Calculated properties

Q: What does r²SCAN give for CPbY<sub>3</sub> (space group Pm-3m)?
A: The unscreened plasma energy of free electrons is 3.20 eV, the lowest plasmon is 10.15 eV, the interband onset is 0.49 eV, the sunlight absorbed by an opaque piece is 55 %, the daylight through a 10 nm film is 30 % and the mean interband ε2 from 800 to 2500 nm is 12.

Q: What does r2SCAN+U+rVV10 shifted to the HSE06 gap give for F<sub>19</sub>MgO<sub>5</sub>V<sub>6</sub> (space group P1)?
A: The calculated onset above band gap is 0.18 eV, the onset of direct absorption at 10 per μm is 2.46 eV, the direct absorption at 589 nm is 0.00 per μm and the efficiency of an ideal solar cell 0.5 μm thick by direct absorption is 7.5 %.

Q: What does linear response in r2SCAN give for CaPdSi<sub>3</sub> (space group I4mm) (spin-orbit: if heavy)?
A: The electron-phonon coupling λ is 0.61.

Task: estimate the r2SCANh result for ordered PbZr<sub>0.75</sub>Ti<sub>0.25</sub>O<sub>3</sub> (space group Pm).
Answer: static dielectric constant 62.1
Measurements on PbZr0.75Ti0.25O3 (alloy) find a static permittivity of 380 (ceramic, doped with 1 mol% Nb2O5).

Q: What does GGA-PBEsol give for ordered Al<sub>1.5</sub>Ga<sub>0.5</sub>SbBi (space group Fmm2)?
A: The lowest optical phonon at the zone centre (negative if imaginary) is 45.18 cm⁻¹.

Task: estimate the r²SCAN result for Ag<sub>2</sub>GaMg<sub>2</sub> (space group C2/m).
Answer: elastic constant (C11) 136 GPa, elastic constant (C12) 36.8 GPa, elastic constant (C13) 54.4 GPa, elastic constant (C22) 106 GPa, elastic constant (C23) 42.1 GPa and elastic constant (C33) 133 GPa

Q: What does r²SCAN give for Mo2SbS2 (space group P21/m)?
A: The density is 6.53 g/cm³, the energy above competing phases is -7 meV/atom, the cohesive energy is 4.55 eV/atom and the states at Fermi level is 0.36 per eV per atom.

Task: estimate the r²SCAN result for TaV5W6 (space group Immm).
Answer: states at the Fermi level 0.82 per eV per atom